DFT results

When orthorhombic IrRh5Nb6 (space group Immm, #71) is calculated with r²SCAN, the average interband ε₂ between 800 and 2500 nm is 24.
When orthorhombic MgSrGe(1 0 1) (space group Pnma, #62) (terminated by SrGe over Sr) is calculated with r²SCAN, the work function is 2.41 eV.
We ran r²SCAN+rVV10 on monoclinic C10H8Br2Cl2CuN2 (space group P21/c, #14) and found that its Cu quadrupolar coupling magnitude is 21.5 MHz, its highest nuclear quadrupole resonance frequency of copper is 10.8 MHz, its Vzz at the Br nucleus is 76.3 ×10²¹ V/m², its η of the EFG at Br is 0.06, its Br quadrupolar coupling magnitude is 569 MHz and its highest nuclear quadrupole resonance frequency of bromine is 285 MHz.
When orthorhombic MnGdKS3 (space group Cmcm, #63) is calculated with HSE06, the calculated bandgap is 3.03 eV.
We ran HSE06 on Se incorporated on the O site in non-crystalline In–O (40 at.% In and 60 at.% O) (arithmetic mean over sites) (remark: this method missed its lab check; a learned potential made the glass) and found that its Et − EV, vertical transition +1 → +2 is 0.13 eV, its unrelaxed charge transition level, energy below E_CBM, +1 → +2 in the +1 geometry is 1.98 eV, its Et − EV, vertical transition 0 → +1 is 0.25 eV and its unrelaxed charge transition level, energy below E_CBM, 0 → +1 in the 0 geometry is 1.87 eV.
When orthorhombic SnLa (space group Cmcm, #63) is calculated with MACE-MPA-0 (machine-learned potential), the minimum optical phonon frequency ω_min at the Γ point (imaginary modes negative) is 59.72 cm-1.
We ran r²SCAN + spin-orbit coupling on α-AgSbS2 (space group C2/c, #15) and found that its intrinsic S at T = 900 K (DOS scattering model) is -774 uV/K.
When cubic Al3IrBa (space group Pm-3m, #221) is calculated with r²SCAN, the average partial charge on barium by Bader partitioning is 0.88 e, the average partial charge on iridium by Bader partitioning is -4.91 e and the average partial charge on aluminum by Bader partitioning is 1.34 e.
We ran r²SCAN+rVV10 on monoclinic AlInTe3 (space group Cc, #9) and found that its average partial charge on indium by Bader partitioning is 0.80 e, its average partial charge on aluminum by Bader partitioning is 1.97 e and its average partial charge on tellurium by Bader partitioning is -0.92 e.
When tetragonal AlPd3La2Ge4 (space group P-4m2, #115) is calculated with r²SCAN, the interband contribution to ε2 at 0.5 eV is 64, the interband contribution to ε2 at 0.75 eV is 30, the interband contribution to ε2 at 1 eV is 21, the interband contribution to ε2 at 1.25 eV is 18, the interband contribution to ε2 at 1.5 eV is 16 and the interband contribution to ε2 at 2 eV is 15.
When tetragonal CuIr4La2P3 (space group P-4m2, #115) is calculated with r²SCAN (remark: metallic, and in good metals electrons carry most of the heat), the Pugh's ductility index (B/G) is 2.39, the longitudinal sound velocity is 4.98 km/s, the shear wave velocity is 2.58 km/s, the average sound velocity is 2.89 km/s, the Debye temperature is 335 K and the minimum lattice contribution to the thermal conductivity is 0.85 W/(m·K).
When rhombohedral Pd6ZrHf (space group R-3m, #166) is calculated with r²SCAN, the crystal density is 11.87 g/cm3, the energy above the convex hull of competing phases is 16 meV atom⁻¹, the cohesive energy Ec is 5.43 eV atom⁻¹ and the density of states at the Fermi energy is 0.31 per eV per atom.
We ran r²SCAN on orthorhombic GaLa3OS5 (space group Pnma, #62) (for T = 600 K) and found that its cubic anharmonic force as a percentage of the harmonic force at classical thermal displacements is 23, its 4ph percentage of the scattering rate of heat-carrying modes is 14 and its coherences' conductivity κC as a percentage of total lattice thermal conductivity is 31.
When Sc2SeI2 (space group R-3m) is calculated with HSE06, the calculated bandgap is 0.00 eV.
We ran r²SCAN on tetragonal Ag2Mg4Sr(2 1 1) (space group P42/mnm, #136) (terminated by Mg over MgAg) and found that its surface energy γ is 0.77 J/m2.
We ran r²SCAN+rVV10 on a film of P4/mbm Mo3B2(201) on F-43m BeS(110) and found that its minimum interfacial distance is 2.03 Å and its potential step due to the interface dipole is -0.0601 eV.
We ran r²SCAN on orthorhombic Ir3Ge4 (space group Pnma, #62) and found that its Ir-5d N(EF) per eV per Ir atom is 0.14, its Ge-4s N(EF) per eV per Ge atom is 0.024 and its Ge-4p N(EF) per eV per Ge atom is 0.076.
When monoclinic Na2GeO2(OH)2·5H2O (space group P21, #4) is calculated with r²SCAN+rVV10, the distance to the convex hull is 0.0 meV atom⁻¹, the cohesive energy Ec is 3.81 eV atom⁻¹ and the crystal density is 2.21 g/cm3.
We ran r²SCAN on monoclinic CuMgSe2O8 (space group P21/c, #14) and found that its distance to the convex hull is 0.0 meV atom⁻¹, its cohesive energy Ec is 3.92 eV atom⁻¹ and its crystal density is 4.11 g/cm3.
When tetragonal Ga3Ni4Y2Ge (space group P-4m2, #115) is calculated with r²SCAN, the volume is 15.9 Å³ per atom.
When Li4Y3US8 (space group R-3m) is calculated with r²SCAN, the ΔEf is -2.02 eV atom⁻¹.
We ran HSE06 on monoclinic PaRb2Sb2S6 (space group C2/m, #12) and found that its calculated bandgap is 1.99 eV.
We ran r²SCAN+rVV10 on CsYGeCl6 (space group P312) and found that its volume is 34.6 Å³ per atom.
When R-3c GaF3(10-14) on Pm-3m SrTiO3(110) is calculated with r²SCAN+rVV10, the ideal work of separation is 2.04 J/m2, the minimum interfacial distance is 1.79 Å and the potential step due to the interface dipole is 2.92 eV.